Y2GeCl2 [R-3m, No. 166] | SevenNet-0+D3(BJ) (machine-learned potential) | volume 25 Å³ per atom
cubic Rb2O(111) with a cubic ScAl3(100) overlayer, coincidence cell 2 | r²SCAN+rVV10 with HSE06 band edges (remark: this method failed a lab check: a barrier's change between two metals on one substrate) | electron barrier 2.02 eV | hole barrier 0.727 eV
MgFeIrO6 [P-31c, No. 163] | r²SCAN+U | rms displacement at 298 K (O, c) 0.076 Å | rms displacement at 298 K (O, perpendicular to c) 0.073 Å
PdSi4P4 [P1, No. 1] | r²SCAN | mean phonon frequency (Pd) 141 cm-1 | mean phonon frequency (Si) 324 cm-1 | mean phonon frequency (P) 313 cm-1